Simulation summary

We ran DFT-r2SCAN on Si<sub>7</sub>Sn (P-43m, No. 215) and found that its net magnetic moment is 0.00 μB/formula unit.
When PtAuSe3 (P2/m) is calculated with r2SCAN+rVV10, the magnetic moment per formula unit is 0.00 μB.
We ran r2SCAN+rVV10 on Na<sub>2</sub>S<sub>4</sub>SnSr (I-42m, No. 121) and found that its total magnetic moment per formula unit is 0.00 Bohr magnetons.
We ran r2SCAN+D4 on BY (R-3m, No. 166) and found that its magnetic moment is 0.00 μB per formula unit.